Calculations on PuPt2GeH (Cmcm) with DFT (r2SCAN) yield a field gradient Vzz (Ge) of -1.31 ×10²¹ V/m², a quadrupole coupling size (Ge) of 6.22 MHz, a highest NQR line (Ge) of 0.955 MHz, a field gradient Vzz (H) of 0.97 ×10²¹ V/m² and a field gradient's asymmetry (H) of 0.01.
With DFT (r2SCAN), we obtain for Pt₂InGa₃ (Pmc2₁, no. 26) a field gradient Vzz (In) of 4.12 ×10²¹ V/m², a field gradient's asymmetry (In) of 0.34, a quadrupole coupling size (In) of 76.9 MHz and a highest NQR line (In) of 12.7 MHz.
Calculations on CsInNpF₆ (P312, no. 149) with r²SCAN+U yield a field gradient Vzz (Cs) of 3.03 ×10²¹ V/m², a field gradient's asymmetry (Cs) of 0.00, a quadrupole coupling size (Cs) of 0.251 MHz, a highest NQR line (Cs) of 0.054 MHz, a field gradient Vzz (In) of 2.76 ×10²¹ V/m² and a field gradient's asymmetry (In) of 0.00.
With DFT (r2SCAN), we obtain for Ti₃Co (I4̄2m, no. 121) a field gradient Vzz (Co) of 4.79 ×10²¹ V/m², a field gradient's asymmetry (Co) of 0.86, a quadrupole coupling size (Co) of 48.7 MHz and a highest NQR line (Co) of 9.60 MHz.
With r²SCAN+rVV10, we obtain for Y₅Co₂Te₂ (Cmcm, no. 63) a field gradient Vzz (Te) of 4.87 ×10²¹ V/m² and a field gradient's asymmetry (Te) of 0.63.
With r²SCAN+rVV10, we obtain for RbAgNpTe3 (Cmcm) a field gradient Vzz (Rb) of 0.59 ×10²¹ V/m², a field gradient's asymmetry (Rb) of 0.20, a quadrupole coupling size (Rb) of 1.91 MHz, a highest NQR line (Rb) of 0.962 MHz, a field gradient Vzz (Ag) of -1.91 ×10²¹ V/m² and a field gradient's asymmetry (Ag) of 0.30.
Calculations on LaRhAu (P2₁/c, no. 14) with DFT (r2SCAN) yield a field gradient Vzz (La) of -9.67 ×10²¹ V/m², a quadrupole coupling size (La) of 48.2 MHz, a highest NQR line (La) of 9.48 MHz, a field gradient Vzz (Rh) of -14.9 ×10²¹ V/m² and a field gradient's asymmetry (Rh) of 0.92.
With DFT (r2SCAN), we obtain for ScIr2Ga (P4/mmm) a field gradient Vzz (Sc) of 1.77 ×10²¹ V/m², a field gradient's asymmetry (Sc) of 0.00, a quadrupole coupling size (Sc) of 9.42 MHz, a highest NQR line (Sc) of 2.02 MHz, a field gradient Vzz (Ga) of -3.08 ×10²¹ V/m² and a field gradient's asymmetry (Ga) of 0.00.